According to r2SCAN, trigonal RuZr2Hf3N6 in P3m1 has a volumetric mass density of 10.48 g/cm3, an average distance from each atom to its closest neighbor of 2.195 angstrom, a unit cell dimension a of 3.177 angstrom, a c-axis lattice parameter of 16.37 angstrom and an avg. NN distance at the Ru site (6 neighbors) of 2.396 angstrom.
At the MS-PBEl level, tetragonal AlFe2S2 in I4/mmm shows a calculated electronic band gap of 0.00 eV.
At the r2SCAN with HSE06 band edges level, a tantalum dopant on a titanium site in orthorhombic potassium metatitanate (K2TiO3) in Cmcm (at the chemical potential limit most favorable to the defect) (remark: further charges may be stable) shows an E_form (E_F at midgap) of -0.96 eV.
According to PBEsol+DMFT, the (0 0 1) tetragonal Mo2WO6 surface in P42/mnm (film thickness 4.0 Å) has a highest long-lived on-site d-electron moment in the paramagnetic (PM) phase of 0.192 μ_B, a largest instantaneous d-shell magnetic moment of 1.665 μ_B and a mass enhancement factor of 1.194.